Computed values

LAK gives MgZr2N (R-3m) (remark: doubtful: it includes the strain energy of another functional's geometry) a formation energy of -0.9 eV/atom.
r2SCAN+U predicts that MgNiMn3O8 (R-3m) has a formation energy of -1.9 eV/atom.
HSE06 predicts that LiZn2AlS4 (I-4) has a formation energy of -1.2 eV/atom.
r2SCAN+SOC predicts that AlAsGa4N4 (Imm2) has a formation energy of -0.6 eV/atom.
r2SCAN gives Sm2US5 (Pnma) a formation energy of -2.2 eV/atom.
r2SCAN+rVV10 predicts that CuTiSbS4 (Imma) has a formation energy of -0.8 eV/atom.
rev-vdW-DF2 predicts that PtS4Se2Sn3Te2 (P1) has a formation energy of -0.3 eV/atom.
r2SCAN+rVV10 gives PbHg2S2I2 (P4/mbm) a formation energy of -0.5 eV/atom.
r2SCAN gives Na2S3Si (Cmc2_1) a formation energy of -1.2 eV/atom.
r2SCAN gives BLaNi (P-1) a formation energy of -0.3 eV/atom.
r2SCAN predicts that Ga4LiMg (P-6m2) has a formation energy of -0.2 eV/atom.
HSE06 predicts that GeOSr3 (Imma) has a formation energy of -1.5 eV/atom.
BEEF-vdW predicts that Au3InZr4 (P4/mmm) has a formation energy of -0.4 eV/atom.
r2SCAN predicts that CaCe3P4 (Cmmm) has a formation energy of -1.6 eV/atom.
r2SCAN+rVV10 gives C8H14Cu2N6O5 (C2/c) a formation energy of -0.4 eV/atom.
r2SCAN predicts that AuInSr4 (Pnma) has a formation energy of -0.5 eV/atom.
r2SCAN gives Y2Pt12Si7 (P-3) a formation energy of -1.0 eV/atom.
MS0 gives Ba2Bi2O2Te3 (C2/m) (remark: doubtful: it includes the strain energy of another functional's geometry) a formation energy of -1.5 eV/atom.
r2SCAN gives F2NSc2 (P-3m1) a formation energy of -3.1 eV/atom.
r2SCAN+U+rVV10 gives Cl3FrV (P6_3/mmc) a formation energy of -2.0 eV/atom.
r2SCAN predicts that GaZn2Zr (P4/mmm) has a formation energy of -0.5 eV/atom.
r2SCAN predicts that Au2Sr3 (R-3) has a formation energy of -0.7 eV/atom.
r2SCAN+U gives O3PbTi (Fd-3m) a formation energy of -2.4 eV/atom. When O3PbTi (tetragonal, P4mm) is measured, the formation enthalpy is -1145.2 kJ/mol (298 K).
r2SCAN+U predicts that CdCuO8Pu2 (Cmmm) has a formation energy of -2.0 eV/atom.